We ran strained cells' levels (r2SCAN, without spin-orbit coupling) on BaSrHgSn [F4̄3m] and found that its deformation potential E_def of the valence band is 0.2 eV.

When stannite-type Cu₂ZnSiTe₄ is calculated with strained cells' levels (r2SCAN, without spin-orbit coupling), the deformation potential E_def of the valence band is 2.2 eV.

When MgCdSi₂As₄ [I4̄] is calculated with strained cells' levels (r2SCAN, without spin-orbit coupling), the deformation potential E_def of the valence band is 1.5 eV.